Computed values

r2SCAN gives MgCu₂SiSeS₃ in Cm (at 300 K) a Λ_median of heat-carrying phonons of 140 nm, a median speed of heat-carrying phonons of 2.7 km s⁻¹ and a median τ of heat-carrying phonons of 40 ps.

r2SCAN predicts that sulvanite Cu3NbS4 in P-43m (at 300 K) has a Λ_median of heat-carrying phonons of 52 nm, a median speed of heat-carrying phonons of 2.2 km s⁻¹ and a median τ of heat-carrying phonons of 19 ps.

r2SCAN predicts that indium gallium zinc oxide in Cmcm (at 600 K) has a Λ_median of heat-carrying phonons of 34 nm, a median speed of heat-carrying phonons of 3.2 km s⁻¹ and a median τ of heat-carrying phonons of 9.4 ps.

r2SCAN gives Pd₂AgS₃ in P3̄m1 (at 600 K) a Λ_median of heat-carrying phonons of 3.1 nm, a median speed of heat-carrying phonons of 1.7 km s⁻¹ and a median τ of heat-carrying phonons of 2.0 ps.

r2SCAN+U gives VMn₂O₅ in C2/c (at 300 K) a Λ_median of heat-carrying phonons of 8.1 nm, a median speed of heat-carrying phonons of 3.0 km s⁻¹ and a median τ of heat-carrying phonons of 2.9 ps.

r2SCAN+rVV10 predicts that KNa2Sb in Fm-3m (at 300 K) has a Λ_median of heat-carrying phonons of 7.1 nm, a median speed of heat-carrying phonons of 2.0 km s⁻¹ and a median τ of heat-carrying phonons of 3.2 ps.

r2SCAN predicts that PdCrTiO6 in P42nm (at 600 K) has a Λ_median of heat-carrying phonons of 7.9 nm, a median speed of heat-carrying phonons of 3.8 km s⁻¹ and a median τ of heat-carrying phonons of 1.4 ps.

r2SCAN+U predicts that WGa₂MnO₈ in Cmmm (at 600 K) has a Λ_median of heat-carrying phonons of 3.6 nm, a median speed of heat-carrying phonons of 3.3 km s⁻¹ and a median τ of heat-carrying phonons of 1.2 ps.

r2SCAN gives BaThP₂O₈ in C2/c (at 600 K) a Λ_median of heat-carrying phonons of 3.1 nm, a median speed of heat-carrying phonons of 2.0 km s⁻¹ and a median τ of heat-carrying phonons of 1.7 ps.

r2SCAN predicts that Mg₆SeS₅ in C2/m (at 600 K) has a Λ_median of heat-carrying phonons of 20 nm, a median speed of heat-carrying phonons of 3.9 km s⁻¹ and a median τ of heat-carrying phonons of 4.4 ps.

r2SCAN predicts that Al₂Zn₃SeS₅ in R3 (at 300 K) has a Λ_median of heat-carrying phonons of 220 nm, a median speed of heat-carrying phonons of 2.7 km s⁻¹ and a median τ of heat-carrying phonons of 68 ps.

r2SCAN+U gives LiMnO₅As in P1̄ (at 600 K) a Λ_median of heat-carrying phonons of 9.5 nm, a median speed of heat-carrying phonons of 3.8 km s⁻¹ and a median τ of heat-carrying phonons of 2.6 ps.

r2SCAN predicts that TlPt2S3 in P-3m1 (at 600 K) has a Λ_median of heat-carrying phonons of 7.7 nm, a median speed of heat-carrying phonons of 1.5 km s⁻¹ and a median τ of heat-carrying phonons of 5.6 ps.

r2SCAN+rVV10 predicts that cesium tetrachloroplatinate in P4/mmm (at 300 K) has a Λ_median of heat-carrying phonons of 16 nm, a median speed of heat-carrying phonons of 1.3 km s⁻¹ and a median τ of heat-carrying phonons of 12 ps.

r2SCAN gives Li4NH in I41/a (at 300 K) a Λ_median of heat-carrying phonons of 17 nm, a median speed of heat-carrying phonons of 5.3 km s⁻¹ and a median τ of heat-carrying phonons of 2.7 ps.

r2SCAN gives YInB₂O₆ in R3̄ (at 300 K) a Λ_median of heat-carrying phonons of 45 nm, a median speed of heat-carrying phonons of 3.4 km s⁻¹ and a median τ of heat-carrying phonons of 10 ps.